First-principles data

Crystal, Theory, Remark, Result
film of PaIr₃(100) on Co₂B(101), r2SCAN+rVV10, -, work of separation 4.73 J/m²; shortest distance across 2.17 Å; contact potential 0.65 eV
film of Ti₃Al(0001) on Cu₃Al(001), r2SCAN+rVV10, -, work of separation 3.73 J/m²; shortest distance across 2.48 Å; contact potential -0.48 eV
film of Cr₃C₂(100) on Sr₃SnO(100), r2SCAN+rVV10, -, work of separation 1.96 J/m²; shortest distance across 2.61 Å; contact potential 0.708 eV
film of tetragonal YSi₂(101) on CaWO₄(101), r2SCAN+rVV10, this method failed a lab check: work of separation, work of separation 0.76 J/m²
"film of Pt(100) on hexagonal CdS(10-10), coincidence cell 4", r2SCAN+rVV10, this method failed a lab check: work of separation, work of separation 1.83 J/m²
film of RbF(100) on La₂O₂S(01-11), r2SCAN+rVV10, -, work of separation 0.473 J/m²; shortest distance across 2.59 Å; interface dipole -2.87 eV
film of Hf(10-11) on cubic La₂O₃(110), r2SCAN+rVV10, this method failed a lab check: work of separation, work of separation 1.94 J/m²
film of PtS(100) on Sr₂PdO₃(001), r2SCAN+rVV10, -, work of separation 1.41 J/m²; shortest distance across 1.93 Å; interface dipole 1.76 eV